First-principles data

crystal	space group	functional	remark	result
Li3Zn3Si	P-3m1	r2SCAN+rVV10	-	unit-cell volume (Z = 2) 205.1 Å³
TiGe2	P6222	HSE06	-	unit-cell volume 140.5 Å³; number of atoms in the cell 9
Cu2InGaSeS3	Cm	HSE06	-	unit-cell volume (16 atoms) 335.0 Å³
NiReO3	P-31c	r2SCAN+U	-	unit-cell volume 199.6 Å³; number of atoms in the cell 20
Al3NPAs	P3m1	r2SCAN+D4	-	unit-cell volume (6 atoms) 104.4 Å³; volume per atom 17.40 Å³
TiWS2Se2	P-6m2	GFN1-xTB (tight binding)	doubtful: it relaxed to a cell whose proportions differ from the given one's by over 8%	unit-cell volume 106.2 Å³; number of formula units Z 1
BaHg4In2Ge2	P4/mmm	PBEsol	-	unit-cell volume (Z = 1) 222.2 Å³
Al3In2N4P	I-4m2	r²SCAN	-	unit-cell volume 273.8 Å³; number of formula units Z 2